First-principles data

## K2SrCu3F12 (space group R-3m)
DFT-r2SCAN results
theoretical band gap: 0.0 eV

## triclinic C10H10Br2Cu2N2 (space group P-1, No. 2)
r2SCAN+rVV10 results
volume: 11 Å³/atom